First-principles data

| crystal | symmetry | functional | result |
|---|---|---|---|
| LuNbN2 | P6_3/mmc, #194 | r2SCAN shifted to the HSE06 gap | refractive index at long wavelengths 4.02; electronic permittivity 16.2; refractive index at 589 nm 5.11; birefringence at long wavelengths 0.636; birefringence at 589 nm 0.754; onset of direct absorption at 1 per μm 0.75 eV |
| ordered Mg2Sn0.75Si0.25 | Pm-3m, #221 | r2SCAN shifted to the HSE06 gap | refractive index at long wavelengths 3.88; electronic permittivity 15.0; refractive index at 589 nm 5.54; onset of direct absorption at 1 per μm 1.78 eV; calculated onset above band gap 1.43 eV; onset of direct absorption at 10 per μm 2.25 eV |
| RbPaBi2 | R-3m | r2SCAN+rVV10 shifted to the HSE06 gap | refractive index at long wavelengths 3.40; electronic permittivity 11.5; refractive index at 589 nm 3.56; birefringence at long wavelengths 0.907; birefringence at 589 nm 0.443; onset of direct absorption at 1 per μm 1.55 eV |
| NaSr2CrF8 | P2_1/c, #14 | r2SCAN+U shifted to the HSE06 gap | refractive index at long wavelengths 1.47; electronic permittivity 2.17; refractive index at 589 nm 1.48; birefringence at long wavelengths 0.008; birefringence at 589 nm 0.008; Abbe number 87 |
| Fr2LiGdBr6 | Fm-3m, #225 | r2SCAN+rVV10 shifted to the HSE06 gap | refractive index at long wavelengths 1.78; electronic permittivity 3.16; refractive index at 589 nm 1.80; Abbe number 41; onset of direct absorption at 1 per μm 5.18 eV; calculated onset above band gap 0.07 eV |
| K2Sc2SnSe6 | C2/m | r2SCAN+rVV10 shifted to the HSE06 gap | refractive index at long wavelengths 2.53; electronic permittivity 6.42; refractive index at 589 nm 2.90; birefringence at long wavelengths 0.344; birefringence at 589 nm 0.651; onset of direct absorption at 1 per μm 1.82 eV |
| CrVO4-type VPO4 | Cmcm, #63 | r2SCAN+U shifted to the HSE06 gap | refractive index at long wavelengths 1.84; electronic permittivity 3.39; refractive index at 589 nm 1.88; birefringence at long wavelengths 0.178; birefringence at 589 nm 0.209; Abbe number 28 |
| NH4NiWSe4 | P1, #1 | r2SCAN+rVV10 shifted to the HSE06 gap | refractive index at long wavelengths 2.74; electronic permittivity 7.51; refractive index at 589 nm 2.58; birefringence at long wavelengths 0.387; birefringence at 589 nm 0.980; onset of direct absorption at 1 per μm 1.75 eV |
| Na2S2O3 | P2_1/c, #14 | r2SCAN shifted to the HSE06 gap | refractive index at long wavelengths 1.68; electronic permittivity 2.83; refractive index at 589 nm 1.71; birefringence at long wavelengths 0.093; birefringence at 589 nm 0.103; Abbe number 41 |
| CaFeO(AsO4) | P2_12_12_1, #19 | r2SCAN+U shifted to the HSE06 gap | refractive index at long wavelengths 1.91; electronic permittivity 3.64; refractive index at 589 nm 1.97; birefringence at long wavelengths 0.148; birefringence at 589 nm 0.183; Abbe number 19 |
| Na2PbBr4 | Cmmm, #65 | r2SCAN shifted to the HSE06 gap + SOC | refractive index at long wavelengths 1.97; electronic permittivity 3.88; refractive index at 589 nm 2.06; birefringence at long wavelengths 0.022; birefringence at 589 nm 0.028; Abbe number 14 |
| LaZn3P3 | Pnma, #62 | r2SCAN shifted to the HSE06 gap | refractive index at long wavelengths 3.63; electronic permittivity 13.2; refractive index at 589 nm 4.26; birefringence at long wavelengths 0.131; birefringence at 589 nm 0.241; onset of direct absorption at 1 per μm 1.05 eV |